According to r²SCAN+rVV10, Cs3SbO3 (space group P213) has a field gradient Vzz (Sb) of -26.5 ×10²¹ V/m², a field gradient's asymmetry (Sb) of 0.00, a quadrupole coupling size (Sb) of 348 MHz, a highest NQR line (Sb) of 105 MHz, a field gradient Vzz (O) of 7.92 ×10²¹ V/m² and a field gradient's asymmetry (O) of 0.15.
According to DFT-r2SCAN, ScNi4Sb (space group F-43m) has a field gradient Vzz (Sc) of 0.02 ×10²¹ V/m², a field gradient Vzz (Ni) of -6.46 ×10²¹ V/m², a field gradient's asymmetry (Ni) of 0.05, a quadrupole coupling size (Ni) of 25.3 MHz, a highest NQR line (Ni) of 12.7 MHz and a field gradient Vzz (Sb) of 0.77 ×10²¹ V/m².
At the DFT-r2SCAN level, HfZrTiIr (space group Imm2) shows a field gradient Vzz (Zr) of 9.01 ×10²¹ V/m² and a field gradient's asymmetry (Zr) of 0.08.
At the DFT-r2SCAN level, AgMoSbO6 (space group P-31c) shows a field gradient Vzz (Sb) of 1.67 ×10²¹ V/m², a field gradient's asymmetry (Sb) of 0.00, a quadrupole coupling size (Sb) of 21.9 MHz, a highest NQR line (Sb) of 6.56 MHz, a field gradient Vzz (O) of 4.77 ×10²¹ V/m² and a field gradient's asymmetry (O) of 0.95.
According to DFT-r2SCAN, Rb3TeO4F (space group P-43m) has a field gradient Vzz (Rb) of -1.93 ×10²¹ V/m², a field gradient's asymmetry (Rb) of 0.00, a quadrupole coupling size (Rb) of 6.25 MHz, a highest NQR line (Rb) of 3.12 MHz, a field gradient Vzz (Te) of 0.00 ×10²¹ V/m² and a field gradient Vzz (O) of 14.4 ×10²¹ V/m².
At the DFT-r2SCAN level, Ca2Ni3Cu (space group R-3m) shows a field gradient Vzz (Ca) of -0.14 ×10²¹ V/m², a field gradient's asymmetry (Ca) of 0.00, a quadrupole coupling size (Ca) of 0.137 MHz, a highest NQR line (Ca) of 0.029 MHz, a field gradient Vzz (Ni) of -2.67 ×10²¹ V/m² and a field gradient's asymmetry (Ni) of 0.19.
According to DFT-r2SCAN, UNi4Al (space group F-43m) has a field gradient Vzz (U) of 0.00 ×10²¹ V/m², a field gradient Vzz (Ni) of -5.55 ×10²¹ V/m², a field gradient's asymmetry (Ni) of 0.00, a quadrupole coupling size (Ni) of 21.8 MHz, a highest NQR line (Ni) of 10.9 MHz and a field gradient Vzz (Al) of 0.00 ×10²¹ V/m².
According to DFT-r2SCAN, Zr4IrN2 (space group Cmcm) has a field gradient Vzz (N) of 0.39 ×10²¹ V/m², a field gradient's asymmetry (N) of 0.76, a quadrupole coupling size (N) of 0.193 MHz and a highest NQR line (N) of 0.182 MHz.
According to DFT-r2SCAN, MoNiPd4 (space group P2/m) has a field gradient Vzz (Mo) of 3.99 ×10²¹ V/m², a field gradient's asymmetry (Mo) of 0.78, a quadrupole coupling size (Mo) of 2.12 MHz, a highest NQR line (Mo) of 0.582 MHz, a field gradient Vzz (Ni) of 4.13 ×10²¹ V/m² and a field gradient's asymmetry (Ni) of 0.17.
At the DFT-r2SCAN level, AgTa(PO4)2 (space group C2/m) shows a field gradient Vzz (Ag) of -17.9 ×10²¹ V/m², a field gradient's asymmetry (Ag) of 0.00, a field gradient Vzz (Ta) of 7.30 ×10²¹ V/m², a field gradient's asymmetry (Ta) of 0.55, a quadrupole coupling size (Ta) of 560 MHz and a highest NQR line (Ta) of 116 MHz.
At the DFT-r2SCAN level, Y2In5Ga (space group Pbam) shows a field gradient Vzz (Y) of 0.79 ×10²¹ V/m², a field gradient's asymmetry (Y) of 0.14, a field gradient Vzz (Ga) of 8.24 ×10²¹ V/m², a field gradient's asymmetry (Ga) of 0.07, a quadrupole coupling size (Ga) of 34.1 MHz and a highest NQR line (Ga) of 17.0 MHz.
According to DFT-r2SCAN, Au5Al (space group C2/m) has a field gradient Vzz (Al) of 1.10 ×10²¹ V/m², a field gradient's asymmetry (Al) of 0.46, a quadrupole coupling size (Al) of 3.91 MHz and a highest NQR line (Al) of 1.13 MHz.
At the DFT-r2SCAN level, Ta2CuAu (space group Pmm2) shows a field gradient Vzz (Cu) of -1.35 ×10²¹ V/m², a field gradient's asymmetry (Cu) of 0.91, a quadrupole coupling size (Cu) of 7.20 MHz and a highest NQR line (Cu) of 4.07 MHz.
At the r²SCAN+rVV10 level, Cs2BaTlSb2 (space group Pmc21) shows a field gradient Vzz (Ba) of 6.54 ×10²¹ V/m², a field gradient's asymmetry (Ba) of 0.35, a quadrupole coupling size (Ba) of 37.3 MHz, a highest NQR line (Ba) of 19.0 MHz, a field gradient Vzz (Tl) of 12.0 ×10²¹ V/m² and a field gradient's asymmetry (Tl) of 0.52.
At the DFT-r2SCAN level, ScTa4Ru5 (space group P4/mmm) shows a field gradient Vzz (Sc) of -0.31 ×10²¹ V/m², a field gradient's asymmetry (Sc) of 0.00, a quadrupole coupling size (Sc) of 1.66 MHz and a highest NQR line (Sc) of 0.356 MHz.
At the r²SCAN+rVV10 level, NaSnAsSe3 (space group P21/m) shows a field gradient Vzz (Na) of -0.26 ×10²¹ V/m², a field gradient's asymmetry (Na) of 0.64, a quadrupole coupling size (Na) of 0.664 MHz, a highest NQR line (Na) of 0.354 MHz, a field gradient Vzz (Sn) of -6.65 ×10²¹ V/m² and a field gradient's asymmetry (Sn) of 0.71.
According to DFT-r2SCAN, MnGa2SeS3 (space group P1) has a field gradient Vzz (Mn) of 2.05 ×10²¹ V/m², a field gradient's asymmetry (Mn) of 0.69, a quadrupole coupling size (Mn) of 16.4 MHz, a highest NQR line (Mn) of 4.56 MHz, a field gradient Vzz (Se) of -20.7 ×10²¹ V/m² and a field gradient's asymmetry (Se) of 0.70.
At the r²SCAN+rVV10 level, La4InSb2 (space group I-42d) shows a field gradient Vzz (La) of -6.13 ×10²¹ V/m², a field gradient's asymmetry (La) of 0.29, a quadrupole coupling size (La) of 30.5 MHz, a highest NQR line (La) of 6.48 MHz, a field gradient Vzz (In) of -0.18 ×10²¹ V/m² and a field gradient's asymmetry (In) of 0.00.
According to DFT-r2SCAN, LaMg2Cu2Sn2 (space group R-3m) has a field gradient Vzz (Sn) of 3.48 ×10²¹ V/m² and a field gradient's asymmetry (Sn) of 0.00.
At the r²SCAN+rVV10 level, Na4LiPa3Se8 (space group R-3m) shows a field gradient Vzz (Li) of 0.01 ×10²¹ V/m².
According to DFT-r2SCAN, Y8PdCu2 (space group C2/m) has a field gradient Vzz (Pd) of 3.16 ×10²¹ V/m², a field gradient's asymmetry (Pd) of 0.20, a quadrupole coupling size (Pd) of 50.5 MHz, a highest NQR line (Pd) of 15.0 MHz, a field gradient Vzz (Cu) of -4.48 ×10²¹ V/m² and a field gradient's asymmetry (Cu) of 0.86.
According to DFT-r2SCAN, CePuH4 (space group P4/mmm) has a field gradient Vzz (H) of 0.07 ×10²¹ V/m², a quadrupole coupling size (H) of 0.0048 MHz and a highest NQR line (H) of 0.0044 MHz.
At the DFT-r2SCAN level, TiMnRuSn (space group I-4m2) shows a field gradient Vzz (Sn) of -2.68 ×10²¹ V/m² and a field gradient's asymmetry (Sn) of 0.20.
At the DFT-r2SCAN level, La2AgAl3Ge4 (space group P-4m2) shows a field gradient Vzz (La) of -1.80 ×10²¹ V/m², a field gradient's asymmetry (La) of 0.22, a quadrupole coupling size (La) of 8.99 MHz, a highest NQR line (La) of 1.92 MHz, a field gradient Vzz (Ag) of -0.17 ×10²¹ V/m² and a field gradient's asymmetry (Ag) of 0.00.